compound & space group & theory & remark & result \\
\hline
niobium arsenide (101)/SrP (10$\bar{1}$0) interface & - & r2SCAN+rVV10 with HSE06 band edges & this method failed a lab check: a barrier's change between two metals on one substrate & Schottky barrier Φ$_n$ 0.20 eV; Schottky barrier Φ$_p$ 0.94 eV \\
CdSiSb2 & I-42d & r2SCAN + spin-orbit coupling & The undoped crystal's own electrons and holes change the coefficient by 10 μV/K or more up to 10¹⁹ per cm³ at 900 K, and the second set's often at heavier doping and lower temperature too. Those values hang on the gap, and on giving electrons and holes the same relaxation time. r2SCAN usually makes a gap too narrow. HSE06 gives these bands a gap of 0.84 eV & Seebeck coefficient S$_a$ of the undoped material at 300 K -599 uV/K; Seebeck coefficient S$_a$ of the undoped material at 600 K -270 uV/K; Seebeck coefficient S$_a$ of the undoped material at 900 K -180 uV/K; thermopower S (undoped, c direction, 300 K) -371 uV/K; thermopower S (undoped, c direction, 600 K) -213 uV/K; thermopower S (undoped, c direction, 900 K) -149 uV/K \\